Computed values

Compound & Space group & Method & Result \\
\hline
TaC & No. 216 & PBEsol & unit cell volume (Z = 4) 109.9 Å³ \\
La₃Ni₂Cu₃ & No. 63 & r²SCAN+rVV10 & unit cell volume (32 atoms) 665.6 Å³ \\
Bi8CuAl7(BO3)16 & P1 & r²SCAN0 & volume of the unit cell 1057 Å³; number of atoms in the cell 80 \\
La₃AgIn₂Se₈ & No. 122 & r²SCAN & conventional cell volume 3167 Å³; number of atoms in the cell 112 \\
TaNbO4 & P-421m & MACE-MPA-0 (machine-learned potential) & cell volume 145.4 Å³; number of atoms in the cell 12 \\
Cs₂PdPu₃O₁₂ & No. 12 & r²SCAN & volume of the conventional unit cell (36 atoms) 629.6 Å³ \\
ordered MgP₀.₅As₁.₅ & No. 36 & r²SCANh & conventional cell volume (24 atoms) 581.1 Å³ \\
K₅BaI₆ & No. 12 & r²SCAN+rVV10 & conventional cell volume (Z = 2) 1030 Å³ \\